Simulation summary

compound & space group & method & result \\
\hline
TiMo₄Cr₃N₈ & P3m1, trigonal & PBEsol & volume of the conventional unit cell (Z = 1) 145.2 Å³ \\
TaNb₂CN₂ & Imm2, orthorhombic & r²SCAN & unit cell volume (12 atoms) 131.6 Å³ \\
MgAg₄Zn₂ & I4/mmm, tetragonal & r²SCAN & unit-cell volume (Z = 2) 241.8 Å³ \\
Sc₂RhAu & P4/mmm, tetragonal & r²SCAN & cell volume (4 atoms) 72.00 Å³ \\
MnFe₃ & Cmmm, orthorhombic & LDA & conventional cell volume (8 atoms) 77.66 Å³ \\
BaCu & P63/mmc & r²SCAN & cell volume V 286.9 Å³; number of atoms in the cell 8 \\
ZrSnS₄ & P2/m, monoclinic & MACE-MPA-0+D3(BJ) (machine-learned potential) & unit cell volume (6 atoms) 134.7 Å³ \\
LaYC4 & Cmmm & r²SCAN & unit-cell volume (12 atoms) 187.2 Å³ \\
lanthanum yttriate (LaYO₃) & Ibca, orthorhombic & HSE06 & unit cell volume 1320 Å³; number of atoms in the cell 80 \\
Ti₂SnN & R3̄m, rhombohedral & PET-OMAD-S (machine-learned potential) & unit cell volume (hexagonal axes, Z = 3) 169.8 Å³ \\
Cs₃CoO₃(O₂) & Immm, orthorhombic & r2SCAN+U & unit cell volume (36 atoms) 853.9 Å³; volume per atom 23.72 Å³ \\
YZr₂Al₆ & P6/mmm, hexagonal & r²SCAN & cell volume V (9 atoms) 169.1 Å³ \\